First-principles data

r²SCAN gives trigonal Ru7Ti2Ta3 (P-3m1, No. 164) a unit-cell volume of 187.7 Å³ and a number of atoms in the cell of 12.
r²SCAN gives orthorhombic SnNi4Y2Si3 (Amm2, No. 38) a unit-cell volume of 318.9 Å³, a number of atoms in the cell of 20 and a volume per atom of 15.95 Å³.
bond-order (force field) gives orthorhombic Cd3SeTe2 (Imm2, No. 44) a unit-cell volume (Z = 2) of 380.6 Å³ and a volume per atom of 31.72 Å³.
PET-OMat-S (machine-learned potential) predicts that Co4Ni (Immm) has a unit-cell volume (Z = 2) of 108.4 Å³.
r²SCAN predicts that rhombohedral TlKGe2Br6 (R3, No. 146) has a unit-cell volume (hexagonal axes, 30 atoms) of 1087 Å³ and a volume per atom of 36.23 Å³.
PBEsol predicts that trigonal Al2GaB3N6 (P3m1, No. 156) has a unit-cell volume of 99.72 Å³ and a number of atoms in the cell of 12.
r²SCAN+rVV10 gives FrNiPS4 (I4/mcm) a unit-cell volume (28 atoms) of 873.3 Å³.
r²SCAN gives orthorhombic Cu2CsI3 (Cmcm, No. 63) a unit-cell volume (24 atoms) of 857.3 Å³.
PBEsol gives HfAu2 (I4/mmm) a unit-cell volume (6 atoms) of 107.2 Å³.
r²SCAN+D3(BJ) predicts that rhombohedral HgMgO2 (R-3m, No. 166) has a unit-cell volume (hexagonal axes) of 157.5 Å³ and a number of atoms in the cell of 12.
PET-OMAD-S (machine-learned potential) predicts that cubic AgNa3Br3I (Pm-3m, No. 221) has a unit-cell volume (8 atoms) of 212.4 Å³.
HSE06 predicts that tetragonal YbNa2Cl4 (I4/mmm, No. 139) has a unit-cell volume (Z = 2) of 427.2 Å³.